Computed values

We ran r²SCAN+rVV10 on a cadmium sulfide (0001)A [P63mc]/Ag2BaSnSe4(010) [I222] stack and found that its work of separation per unit area is 0.647 J m-2, its minimum atom–atom distance between film and substrate is 2.50 angstrom and its interface dipole potential is -0.375 eV.

When CuZn(110) on Mo2N(001) (anti-anatase structure) is calculated with r²SCAN+rVV10, the interface separation energy is 2.77 J m-2, the interfacial work of adhesion (bounded above by 2γ of the metal) is 2.77 J m-2, the contact angle is 44.2 degrees and the metal–substrate distance is 2.27 angstrom.

When a zirconium ditelluride (0001) [P-3m1]/trititanium aluminide (0001) [P63/mmc] stack is calculated with r²SCAN+rVV10, the work of separation per unit area is 1.67 J m-2, the minimum atom–atom distance between film and substrate is 2.64 angstrom and the contact potential difference V_CPD is 0.57 eV.

We ran r²SCAN+rVV10 on a gallium phosphide (100) [F-43m]/thulium nitride (100) [Fm-3m] stack and found that its work of separation per unit area is 1.24 J m-2, its minimum atom–atom distance between film and substrate is 1.98 angstrom and its interface dipole potential is 1.72 eV.

We ran r²SCAN+rVV10 on a TaMoN(001) [P4/nmm]/silver(100) [Fm-3m] stack and found that its work of separation per unit area is 1.50 J m-2, its minimum atom–atom distance between film and substrate is 2.42 angstrom and its contact potential difference V_CPD is -1.62 eV.

When a LiPd(10-10) [P-6m2]/platinum silicide (101) [Pnma] stack is calculated with r²SCAN+rVV10, the work of separation per unit area is 3.33 J m-2, the minimum atom–atom distance between film and substrate is 2.29 angstrom and the contact potential difference V_CPD is -0.54 eV.

When a bismuth oxytelluride (101) [I4/mmm]/magnesium fluoride (110) [P42/mnm] stack is calculated with r²SCAN+rVV10, the work of separation per unit area is 0.32 J m-2, the minimum atom–atom distance between film and substrate is 2.72 angstrom and the interface dipole potential is 0.37 eV.

When P-3m1 MgI2(0001) on Fm-3m K2Pt(111) is calculated with r²SCAN+rVV10, the work of separation per unit area is 0.187 J m-2, the minimum atom–atom distance between film and substrate is 3.46 angstrom and the interface dipole potential is 0.270 eV.

When I41/amd GdVO4(110) on R-3m ScAlCO(01-12) is calculated with r²SCAN+rVV10, the work of separation per unit area is 1.27 J m-2, the minimum atom–atom distance between film and substrate is 1.80 angstrom and the interface dipole potential is 0.98 eV.

When a nickel germanide (011) [Pnma]/hafnium oxide (10-1) [P21/c] stack is calculated with r²SCAN+rVV10 (remark: this method failed a lab check: work of separation), the work of separation per unit area is 1.29 J m-2.

When a MnGa(110) [P4/mmm]/bismuth oxyfluoride (001) [P4/nmm] stack is calculated with r²SCAN+rVV10 (remark: this method failed a lab check: work of separation), the work of separation per unit area is 1.02 J m-2.

When Fd-3m ZrMo2(110) on P63mc AlN(11-20) is calculated with r²SCAN+rVV10 (remark: this method failed a lab check: work of separation), the work of separation per unit area is 2.87 J m-2.

When a molybdenum disulfide (0001) [R3m]/barium metasilicate (001) [P212121] stack is calculated with r²SCAN+rVV10, the work of separation per unit area is 0.339 J m-2, the minimum atom–atom distance between film and substrate is 2.97 angstrom and the interface dipole potential is 0.502 eV.

When a lanthanum aluminate (100) [Pm-3m]/gallium phosphide (100) [F-43m] stack, fit 2 is calculated with r²SCAN+rVV10, the work of separation per unit area is 1.48 J m-2, the minimum atom–atom distance between film and substrate is 1.85 angstrom and the interface dipole potential is -1.89 eV.

We ran r²SCAN+rVV10 on Al-ended vanadium aluminum carbide (0001) covered by scandium trialuminide (111) and found that its interface separation energy is 2.47 J m-2, its interfacial work of adhesion (bounded above by 2γ of the metal) is 2.47 J m-2, its contact angle is 49.8 degrees and its metal–substrate distance is 2.41 angstrom.

We ran r²SCAN+rVV10 on a CZTS(100) [I-4]/tantalum(V) nitride (110) [Cmcm] stack and found that its work of separation per unit area is 0.77 J m-2, its minimum atom–atom distance between film and substrate is 1.72 angstrom and its interface dipole potential is 0.67 eV.

When dimolybdenum boride (101) covered by copper(001) is calculated with r²SCAN+rVV10, the interface separation energy is 3.76 J m-2, the interfacial work of adhesion (bounded above by 2γ of the metal) is 3.76 J m-2, the contact angle is 30 degrees and the metal–substrate distance is 1.51 angstrom.

We ran r²SCAN+rVV10 on Fm-3m CrN(100) on P42/mnm MgF2(101) and found that its work of separation per unit area is 1.02 J m-2, its minimum atom–atom distance between film and substrate is 2.05 angstrom and its interface dipole potential is 0.05 eV.

We ran r²SCAN+rVV10 on a TiRu(110) [Pm-3m]/dititanium nitride (110) [P42/mnm] stack, fit 2 and found that its work of separation per unit area is 3.87 J m-2, its minimum atom–atom distance between film and substrate is 2.51 angstrom and its contact potential difference V_CPD is 1.36 eV.

When calcium fluoride (110) covered by iron(110) is calculated with r²SCAN+rVV10 (remark: this method failed a lab check: a work of adhesion's change between two substrates), the interface separation energy is 0.63 J m-2, the interfacial work of adhesion (bounded above by 2γ of the metal) is 0.63 J m-2 and the contact angle is 141 degrees.

We ran r²SCAN+rVV10 on P213 CoSi(110) on Pm-3m NiAl(110) and found that its work of separation per unit area is 2.83 J m-2, its minimum atom–atom distance between film and substrate is 2.14 angstrom and its contact potential difference V_CPD is 0.147 eV.

When Pbam PbZrO3(011) on P-3m1 CaMg2As2(0001) is calculated with r²SCAN+rVV10, the work of separation per unit area is 1.14 J m-2, the minimum atom–atom distance between film and substrate is 1.89 angstrom and the interface dipole potential is 0.44 eV.

When Pnma TlAgTe(101) on Pca21 HfO2(210) is calculated with r²SCAN+rVV10, the work of separation per unit area is 0.92 J m-2, the minimum atom–atom distance between film and substrate is 2.48 angstrom and the interface dipole potential is -0.18 eV.

We ran r²SCAN+rVV10 on an YNi2(100) [Fd-3m]/platinum silicide (100) [Pnma] stack and found that its work of separation per unit area is 3.91 J m-2, its minimum atom–atom distance between film and substrate is 2.15 angstrom and its contact potential difference V_CPD is -1.12 eV.

When a MgRh2O4(110) [Fd-3m]/magnesium silicide (110) [Fm-3m] stack is calculated with r²SCAN+rVV10, the work of separation per unit area is 4.09 J m-2, the minimum atom–atom distance between film and substrate is 1.72 angstrom and the interface dipole potential is 0.90 eV.

When a LaZn(110) [Pm-3m]/tin(101) [I41/amd] stack is calculated with r²SCAN+rVV10, the work of separation per unit area is 1.87 J m-2, the minimum atom–atom distance between film and substrate is 2.69 angstrom and the contact potential difference V_CPD is -1.18 eV.

We ran r²SCAN+rVV10 on an InGaP2(100) [P-4m2] [zincblende (110)]/copper gallium sulfide (101) [I-42d] stack and found that its work of separation per unit area is 0.952 J m-2, its minimum atom–atom distance between film and substrate is 2.18 angstrom and its interface dipole potential is -0.164 eV.

We ran r²SCAN+rVV10 on a LuMg(111) [Pm-3m]/zirconium dichloride (0001) [R3m] stack (remark: this method failed a lab check: work of separation) and found that its work of separation per unit area is 0.47 J m-2.

We ran r²SCAN+rVV10 on an AlGa3N4(010) [Cm] [wurtzite (11-20)]/thallium monoselenide (110) [I4/mcm] stack and found that its work of separation per unit area is 0.41 J m-2, its minimum atom–atom distance between film and substrate is 2.59 angstrom and its interface dipole potential is 0.66 eV.

We ran r²SCAN+rVV10 on tetragonal zirconia-structured hafnium oxide (101) covered by rhodium(111) (remark: this method failed a lab check: a work of adhesion's change between two substrates) and found that its interface separation energy is 1.54 J m-2, its interfacial work of adhesion (bounded above by 2γ of the metal) is 1.54 J m-2 and its contact angle is 115 degrees.

We ran r²SCAN+rVV10 on Fd-3m La2Hf2O7(110) on P21/m PbTi3O7(100) and found that its work of separation per unit area is 1.33 J m-2, its minimum atom–atom distance between film and substrate is 1.86 angstrom and its interface dipole potential is -0.30 eV.

When P63/mmc Cr2AlC(0001) on P63mc CdSe(10-10) is calculated with r²SCAN+rVV10 (remark: this method failed a lab check: work of separation), the work of separation per unit area is 1.95 J m-2.